Calculated properties

Calculations on epsilon-GaTe with PBE+D3(BJ) yield a unit cell volume (Z = 4) of 238.6 Å³.
Calculations on Ca2CdPSb [Cmc21] with SCAN+rVV10 yield a unit cell volume (20 atoms) of 530.9 Å³ and a volume per atom of 26.54 Å³.
Calculations on Ge2Sb2O5 [P-3m1] with rev-vdW-DF2 yield a unit cell volume (9 atoms) of 132.8 Å³.
With SOGGA, we obtain for Ba2Pb2As2O [I4/mmm] a unit cell volume (14 atoms) of 390.6 Å³.
Calculations on CaAu2Si2 [I4/mmm] with r²SCAN yield a unit cell volume of 188.5 Å³ and a number of formula units Z of 2.
Calculations on CoNiCuSn2 [P3m1] with PET-OMat-S (machine-learned potential) yield a unit cell volume of 80.26 Å³ and a number of formula units Z of 1.
Calculations on B1 YN with r²SCAN yield a unit cell volume (Z = 4) of 117.4 Å³.
With SevenNet-l3i5 (machine-learned potential), we obtain for Pd2InGa2 [Cm] a unit cell volume of 182.2 Å³ and a number of atoms in the cell of 10.
With PBE, we obtain for CsTh4As5 [R-3m] a unit cell volume (hexagonal axes, 30 atoms) of 918.9 Å³ and a volume per atom of 30.63 Å³.
With mBEEF, we obtain for baddeleyite-type TiO2 a unit cell volume (Z = 4) of 116.4 Å³ and a volume per atom of 9.703 Å³.
With r²SCAN, we obtain for Y4Co4Ga [C2/m] a unit cell volume of 353.5 Å³ and a number of atoms in the cell of 18.
With HSE06, we obtain for Ti4Ni7AgAl4 [P-43m] a unit cell volume (16 atoms) of 207.5 Å³.